r2SCAN run on Th(AsO4)F (C2/m) finished: 6d orbital population per Th atom (occupied states) = 1.3, band center ε_6d − E_VBM of occupied Th states = -3.22 eV, 5f orbital population per Th atom (occupied states) = 0.6, band center ε_5f − E_VBM of occupied Th states = -2.15 eV, 4s orbital population per As atom (occupied states) = 0.5, band center ε_4s − E_VBM of occupied As states = -7.88 eV
r2SCAN run on Rb2UTe3O12 (R-3m) finished: 4p orbital population per Rb atom (occupied states) = 6.0, Rb 4p-band center vs. E_F (occupied states) = -11.43 eV, 6d orbital population per U atom (occupied states) = 1.5, U 6d-band center vs. E_F (occupied states) = -5.48 eV, 5f orbital population per U atom (occupied states) = 2.6, U 5f-band center vs. E_F (occupied states) = -2.42 eV
r2SCAN run on Hg4SiS6 (Cc) finished: 5d orbital population per Hg atom (occupied states) = 10, band center ε_5d − E_VBM of occupied Hg states = -6.10 eV, 3p orbital population per Si atom (occupied states) = 2.2, 3p orbital population per S atom (occupied states) = 4.9, band center ε_3p − E_VBM of occupied S states = -2.35 eV
r2SCAN run on LaYSbO₂ (I4mm, No. 107) finished: 5s orbital population per Sb atom (occupied states) = 1.7, Sb 5s-band center vs. E_F (occupied states) = -8.67 eV, 5p orbital population per Sb atom (occupied states) = 3.8, Sb 5p-band center vs. E_F (occupied states) = -1.66 eV, 2p orbital population per O atom (occupied states) = 4.8, O 2p-band center vs. E_F (occupied states) = -4.20 eV
r2SCAN+U run on cesium vanadium fluoride (CsVF₅) (C2/c, No. 15) finished: 5p orbital population per Cs atom (occupied states) = 6.0, band center ε_5p − E_VBM of occupied Cs states = -6.02 eV, 3d orbital population per V atom (occupied states) = 2.7, band center ε_3d − E_VBM of occupied V states = -3.92 eV, 2p orbital population per F atom (occupied states) = 5.6, band center ε_2p − E_VBM of occupied F states = -3.84 eV
r2SCAN+U run on bismuth chromium oxide (BiCrO₃) (P2₁/c, No. 14) finished: 2p orbital population per O atom (occupied states) = 5.0, band center ε_2p − E_VBM of occupied O states = -3.60 eV
r2SCAN run on Ba-Zn-Sn compound BaZn₃Sn₃ (R-3m, No. 166) finished: 5p orbital population per Ba atom (occupied states) = 6.0, Ba 5p-band center vs. E_F (occupied states) = -13.99 eV, 3d orbital population per Zn atom (occupied states) = 10, Zn 3d-band center vs. E_F (occupied states) = -7.50 eV, 5s orbital population per Sn atom (occupied states) = 1.7, Sn 5s-band center vs. E_F (occupied states) = -6.77 eV
r2SCAN+U+rVV10 run on WICl₃ (C2/m, No. 12) finished: 5d orbital population per W atom (occupied states) = 4.3, band center ε_5d − E_VBM of occupied W states = -3.62 eV, 5p orbital population per I atom (occupied states) = 5.0, band center ε_5p − E_VBM of occupied I states = -2.18 eV, 3p orbital population per Cl atom (occupied states) = 5.4, band center ε_3p − E_VBM of occupied Cl states = -3.01 eV